DFT results

GGA-PBEsol gives IrNa₄S₄ [No. 12] (remark: not the ground state) a volume of the unit cell (Z = 2) of 388.2 Å³. r²SCAN predicts that Zn₄IrY₅ [No. 123] has a volume of the unit cell of 220.4 Å³ and a number of formula units Z of 1. r2SCAN+rVV10 gives SrBa₂SiO [No. 62] a volume of the unit cell (20 atoms) of 576.8 Å³. MACE-MPA-0+D3(BJ) (machine-learned potential) gives LiNbO3-type lithium tantalate a volume of the unit cell (hexagonal axes, Z = 6) of 317.2 Å³.